DFT results

formula	space group	method	real dielectric function ε_1(633 nm)	ε_2 at 633 nm
LaNi2SnSb	P4/nmm	r2SCAN	1.7	15